Calculations on orthorhombic MnCo₃ (space group Immm, #71) with DFT (r2SCAN) yield an average Bader volume per Mn atom of 10.8 Å3 and an average Bader volume per Co atom of 11.8 Å3.
With DFT (r2SCAN), we obtain for MnRu2Rh9 (space group P-1) an average Bader volume per Mn atom of 9.9 Å3, an average Bader volume per Ru atom of 13.7 Å3 and an average Bader volume per Rh atom of 14.1 Å3.
Calculations on orthorhombic LaY₂Ag₄Sn₄ (space group Immm, #71) with DFT (r2SCAN) yield an average Bader volume per La atom of 24.3 Å3, an average Bader volume per Y atom of 17.5 Å3, an average Bader volume per Ag atom of 22.4 Å3 and an average Bader volume per Sn atom of 28.5 Å3.
With r2SCAN+rVV10, we obtain for triclinic C₁₆H₁₂BrFO₂S (space group P1̄, #2) an average Bader volume per C atom of 10.3 Å3, an average Bader volume per H atom of 6.6 Å3, an average Bader volume per O atom of 16.4 Å3, an average Bader volume per S atom of 15.6 Å3, an average Bader volume per Br atom of 36.6 Å3 and an average Bader volume per F atom of 16.5 Å3.
With r2SCAN+rVV10, we obtain for triclinic C₂₈H₃₂Cl₂MnN₈O₂ (space group P1̄, #2) an average Bader volume per N atom of 12.4 Å3, an average Bader volume per H atom of 5.7 Å3, an average Bader volume per Mn atom of 10.4 Å3, an average Bader volume per C atom of 9.9 Å3, an average Bader volume per O atom of 18.6 Å3 and an average Bader volume per Cl atom of 37.3 Å3.
Calculations on hexagonal Sr₃V₂O₃S₄ (space group P6₃, #173) with DFT (r2SCAN) yield an average Bader volume per Sr atom of 18.2 Å3, an average Bader volume per V atom of 8.7 Å3, an average Bader volume per O atom of 16.3 Å3 and an average Bader volume per S atom of 29.4 Å3.
Calculations on CaFe3Al9 (space group C2/m) with DFT (r2SCAN) yield an average Bader volume per Ca atom of 12.9 Å3, an average Bader volume per Fe atom of 21.4 Å3 and an average Bader volume per Al atom of 13.5 Å3.
Calculations on monoclinic Ba₈Rh₃Au₂ (space group C2/m, #12) with DFT (r2SCAN) yield an average Bader volume per Ba atom of 38.2 Å3, an average Bader volume per Rh atom of 41.4 Å3 and an average Bader volume per Au atom of 47.6 Å3.
Calculations on orthorhombic NbV₂Sn (space group Ama2, #40) with DFT (r2SCAN) yield an average Bader volume per Nb atom of 17.5 Å3, an average Bader volume per V atom of 13.3 Å3 and an average Bader volume per Sn atom of 22.8 Å3.
Calculations on MoPt2 (space group I4/mmm) with DFT (r2SCAN) yield an average Bader volume per Mo atom of 12.4 Å3 and an average Bader volume per Pt atom of 16.6 Å3.
Calculations on orthorhombic CsCuPuSe₃ (space group Cmcm, #63) with r2SCAN+rVV10 yield an average Bader volume per Cs atom of 36.9 Å3, an average Bader volume per Cu atom of 14.6 Å3, an average Bader volume per Pu atom of 19.6 Å3 and an average Bader volume per Se atom of 33.8 Å3.
Calculations on tetragonal SRO214 (space group I4₁/acd, #142) with DFT (r2SCAN) yield an average Bader volume per Sr atom of 16.3 Å3, an average Bader volume per Ru atom of 10.3 Å3 and an average Bader volume per O atom of 13.3 Å3.
With DFT (r2SCAN), we obtain for trigonal Cs₃SrAs₂O₆ (space group P3̄m1, #164) an average Bader volume per Cs atom of 35.6 Å3, an average Bader volume per Sr atom of 17.0 Å3, an average Bader volume per As atom of 21.9 Å3 and an average Bader volume per O atom of 16.9 Å3.
Calculations on Ba2CrTaO6 (space group P63/mmc) with r2SCAN+U yield an average Bader volume per Ba atom of 21.3 Å3, an average Bader volume per Cr atom of 7.7 Å3, an average Bader volume per Ta atom of 9.0 Å3 and an average Bader volume per O atom of 12.6 Å3.
Calculations on tetragonal Rb₃AgF₇ (space group P4/mbm, #127) with DFT (r2SCAN) yield an average Bader volume per Rb atom of 25.5 Å3, an average Bader volume per Ag atom of 10.8 Å3 and an average Bader volume per F atom of 15.8 Å3.
With r2SCAN+rVV10, we obtain for monoclinic C₁₈H₈Cl₂CuI₂N₂O₂ (space group P2₁/c, #14) an average Bader volume per N atom of 11.8 Å3, an average Bader volume per H atom of 6.4 Å3, an average Bader volume per Cu atom of 11.5 Å3, an average Bader volume per C atom of 9.6 Å3, an average Bader volume per O atom of 15.2 Å3 and an average Bader volume per I atom of 46.6 Å3.
With DFT (r2SCAN), we obtain for cubic YbCu₄Cd (space group F4̄3m, #216) an average Bader volume per Yb atom of 14.7 Å3, an average Bader volume per Cu atom of 14.2 Å3 and an average Bader volume per Cd atom of 19.0 Å3.
Calculations on tetragonal Fr₅CuO₂Te (space group P4/mmm, #123) with r2SCAN+rVV10 yield an average Bader volume per Fr atom of 42.8 Å3, an average Bader volume per Cu atom of 25.6 Å3, an average Bader volume per O atom of 17.0 Å3 and an average Bader volume per Te atom of 61.0 Å3.
Calculations on monoclinic CrUF₆ (space group C2/m, #12) with r2SCAN+U yield an average Bader volume per Cr atom of 10.0 Å3, an average Bader volume per U atom of 18.2 Å3 and an average Bader volume per F atom of 17.3 Å3.
With DFT (r2SCAN), we obtain for rhombohedral BaCa₂V₂O₈ (space group R3̄m, #166) an average Bader volume per Ba atom of 21.8 Å3, an average Bader volume per Ca atom of 12.4 Å3, an average Bader volume per V atom of 7.2 Å3 and an average Bader volume per O atom of 14.4 Å3.
With r2SCAN+rVV10, we obtain for C12H14Cl2O4 (space group C2/c) an average Bader volume per C atom of 8.3 Å3, an average Bader volume per H atom of 6.9 Å3, an average Bader volume per O atom of 15.3 Å3 and an average Bader volume per Cl atom of 30.8 Å3.
Calculations on orthorhombic Mg₁₄CrSn (space group Amm2, #38) with DFT (r2SCAN) yield an average Bader volume per Mg atom of 14.3 Å3, an average Bader volume per Cr atom of 49.5 Å3 and an average Bader volume per Sn atom of 48.9 Å3.
Calculations on tetragonal Ba₅Sb₃O (space group I4/mcm, #140) with r2SCAN+rVV10 yield an average Bader volume per Ba atom of 30.2 Å3, an average Bader volume per Sb atom of 53.9 Å3 and an average Bader volume per O atom of 18.6 Å3.
With DFT (r2SCAN), we obtain for rhombohedral TiSnS₂ (space group R3̄m, #166) an average Bader volume per Ti atom of 8.9 Å3, an average Bader volume per Sn atom of 28.4 Å3 and an average Bader volume per S atom of 23.8 Å3.
With DFT (r2SCAN), we obtain for Nd2Co12P7 (space group P-6) an average Bader volume per Nd atom of 16.2 Å3, an average Bader volume per Co atom of 10.5 Å3 and an average Bader volume per P atom of 14.1 Å3.
With DFT (r2SCAN), we obtain for tetragonal MgZrCu (space group I4mm, #107) an average Bader volume per Mg atom of 7.3 Å3, an average Bader volume per Zr atom of 24.4 Å3 and an average Bader volume per Cu atom of 23.9 Å3.
Calculations on trigonal MnInPuCl₆ (space group P3̄1c, #163) with r2SCAN+U yield an average Bader volume per Mn atom of 11.5 Å3, an average Bader volume per In atom of 33.1 Å3, an average Bader volume per Pu atom of 20.7 Å3 and an average Bader volume per Cl atom of 34.2 Å3.
With r2SCAN+rVV10, we obtain for monoclinic BSeF (space group C2/m, #12) an average Bader volume per B atom of 4.7 Å3, an average Bader volume per Se atom of 27.9 Å3 and an average Bader volume per F atom of 16.2 Å3.
Calculations on tetragonal Hf₂ZrInN (space group P4/mmm, #123) with DFT (r2SCAN) yield an average Bader volume per Hf atom of 17.0 Å3, an average Bader volume per Zr atom of 16.5 Å3, an average Bader volume per In atom of 27.2 Å3 and an average Bader volume per N atom of 12.1 Å3.
With r2SCAN+U, we obtain for monoclinic dititanium trioxide (space group C2/m, #12) an average Bader volume per Ti atom of 8.3 Å3 and an average Bader volume per O atom of 13.0 Å3.
With r2SCAN+U, we obtain for triclinic Sr₂CrPuO₆ (space group P1̄, #2) an average Bader volume per Sr atom of 16.3 Å3, an average Bader volume per Cr atom of 7.6 Å3, an average Bader volume per Pu atom of 14.2 Å3 and an average Bader volume per O atom of 13.2 Å3.
Calculations on orthorhombic Pa₂GeS₆ (space group Pnnm, #58) with r2SCAN+rVV10 yield an average Bader volume per Pa atom of 19.1 Å3, an average Bader volume per Ge atom of 15.7 Å3 and an average Bader volume per S atom of 29.1 Å3.